{"compound": "zinc arsenide (Zn₃As₂)", "space_group": "P4₂/nmc, No. 137", "method": "PBEsol", "cell volume V [Å³]": 796.4, "number of formula units Z": 8}